DFT results

| Compound | Symmetry | Theory | Result |
|---|---|---|---|
| BC2N | P222_1, orthorhombic | MS2 | unit-cell volume 46.52 Å³; number of formula units Z 2 |
| ordered InP0.5As0.5 | C2/m, monoclinic | GGA-PBEsol | unit-cell volume (8 atoms) 171.6 Å³; volume per atom 21.45 Å³ |
| Y4Pt3 | R-3 | r²SCAN | unit-cell volume (hexagonal axes, 42 atoms) 981.1 Å³ |
| ZnCoO3 | P-1, triclinic | r2SCAN+U | unit-cell volume (Z = 2) 94.50 Å³; volume per atom 9.450 Å³ |